{"compound": "PtTiSe4", "space_group": "No. 164", "method": "rVV10", "unit cell volume (Z = 1) [Å³]": 135.1, "volume per atom [Å³]": 22.52}
{"compound": "ordered Ba0.5Sr0.5TiO3", "space_group": "No. 225", "method": "r2SCAN meta-GGA", "unit cell volume (40 atoms) [Å³]": 494.0, "volume per atom [Å³]": 12.35}
{"compound": "AuV4C2S", "space_group": "No. 187", "method": "DFT (PBEsol)", "unit cell volume (8 atoms) [Å³]": 92.08}
{"compound": "Ag3NbO4", "space_group": "I-42m", "method": "r2SCAN meta-GGA", "unit cell volume [Å³]": 261.0, "number of formula units Z": 2}
{"compound": "cubic perovskite lead zirconate", "method": "r2SCANh", "unit cell volume (Z = 1) [Å³]": 71.45}
{"compound": "PtBaSb", "space_group": "No. 187", "method": "r2SCAN+rVV10", "unit cell volume (Z = 1) [Å³]": 87.96, "volume per atom [Å³]": 29.32}
{"compound": "ZnHg3Se2Te2", "space_group": "No. 156", "method": "r2SCAN meta-GGA", "unit cell volume [Å³]": 246.7, "number of formula units Z": 1}
{"compound": "Ag4SiSe4", "space_group": "No. 8", "method": "MACE-MPA-0 (machine-learned potential)", "unit cell volume (Z = 2) [Å³]": 420.8, "volume per atom [Å³]": 23.38}
{"compound": "SnPt4Sc5", "space_group": "No. 123", "method": "PET-OMat-S (machine-learned potential)", "unit cell volume [Å³]": 191.3, "number of formula units Z": 1, "volume per atom [Å³]": 19.13}
{"compound": "Hg3S2Se", "space_group": "No. 115", "method": "r2SCAN meta-GGA", "unit cell volume (Z = 2) [Å³]": 327.5}
{"compound": "Rh2O3(II)-type gallium oxide", "method": "SevenNet-0 (machine-learned potential)", "unit cell volume [Å³]": 196.0, "number of atoms in the cell": 20, "volume per atom [Å³]": 9.801}
{"compound": "SnLi8SiO8", "space_group": "No. 38", "method": "LDA+U", "unit cell volume [Å³]": 341.5, "number of formula units Z": 2}
{"compound": "Al7N2P3As2", "space_group": "No. 8", "method": "GFN1-xTB (tight binding)", "unit cell volume (Z = 2) [Å³]": 515.2, "volume per atom [Å³]": 18.40}
{"compound": "Ta2CrFe2Ru", "space_group": "C2/m", "method": "r2SCAN meta-GGA", "remark": "doubtful", "unit cell volume [Å³]": 169.9, "number of formula units Z": 2}
{"compound": "CrTl3O3", "space_group": "No. 217", "method": "PBE+U", "unit cell volume (56 atoms) [Å³]": 1519}
{"compound": "Be2HgZnTe2Se2", "space_group": "Cm", "method": "r2SCAN meta-GGA", "unit cell volume (32 atoms) [Å³]": 774.9, "volume per atom [Å³]": 24.21}
{"compound": "Sn7Zn8Mg8Ge9AsN31", "space_group": "No. 1", "method": "HSEsol", "unit cell volume (Z = 1) [Å³]": 796.8}
{"compound": "defect chalcopyrite CdAl2Se4", "space_group": "I-4", "method": "DFT (PBEsol)", "unit cell volume (14 atoms) [Å³]": 353.5}
{"compound": "SnInAuPdLa", "space_group": "No. 129", "method": "DFT (PBE)", "unit cell volume (10 atoms) [Å³]": 239.9}
{"compound": "Pb7C2", "space_group": "P21/m", "method": "r2SCAN meta-GGA", "unit cell volume [Å³]": 1870, "number of atoms in the cell": 72}
{"compound": "SnI2 (tin(II) iodide)", "space_group": "No. 62", "method": "r2SCAN+rVV10", "unit cell volume (Z = 4) [Å³]": 498.2, "volume per atom [Å³]": 41.52}
{"compound": "Pd12P2H5", "space_group": "No. 25", "method": "r2SCAN meta-GGA", "unit cell volume [Å³]": 222.7, "number of atoms in the cell": 19}
{"compound": "vacancy-ordered double perovskite cesium hexachlorotungstate(IV)", "method": "DFT (PBEsol)", "unit cell volume [Å³]": 1024, "number of atoms in the cell": 36}
{"compound": "Al3As2Sb", "space_group": "Imm2", "method": "SevenNet-l3i5 (machine-learned potential)", "unit cell volume (12 atoms) [Å³]": 312.9}
{"compound": "Sn3Au", "space_group": "No. 123", "method": "PET-MAD-S 1.6 (machine-learned potential)", "unit cell volume [Å³]": 105.1, "number of formula units Z": 1}
{"compound": "TcTa7TiCu7N16", "space_group": "No. 12", "method": "r2SCAN meta-GGA", "unit cell volume (Z = 2) [Å³]": 791.7}
{"compound": "AlLuK2O4", "space_group": "No. 10", "method": "r2SCAN meta-GGA", "unit cell volume [Å³]": 106.1, "number of formula units Z": 1, "volume per atom [Å³]": 13.27}
{"compound": "SnSc2N3", "space_group": "No. 164", "method": "r2SCAN meta-GGA", "unit cell volume (Z = 1) [Å³]": 70.65}
{"compound": "Au3Cu5", "space_group": "Cmmm", "method": "r2SCAN+SOC", "unit cell volume [Å³]": 220.1, "number of formula units Z": 2, "volume per atom [Å³]": 13.75}
{"compound": "AuLaO3", "space_group": "No. 40", "method": "r2SCAN meta-GGA", "unit cell volume [Å³]": 302.9, "number of atoms in the cell": 20, "volume per atom [Å³]": 15.15}
{"compound": "Sn2Co3", "space_group": "No. 166", "method": "r2SCAN meta-GGA", "unit cell volume (hexagonal axes) [Å³]": 472.8, "number of atoms in the cell": 30}
{"compound": "Ga2CuLi", "space_group": "No. 225", "method": "r2SCAN meta-GGA", "unit cell volume [Å³]": 218.9, "number of atoms in the cell": 16}